Calculated properties

Lu$_3$In$_3$Te$_5$Se (space group Cm, No. 8)
functional: DFT (PBEsol)
remark: doubtful: it relaxed to a cell whose proportions differ from the given one's by over 8%
formation energy referenced to the R3m phases of LuInSe$_2$ and LuInTe$_2$: 1.436 meV per atom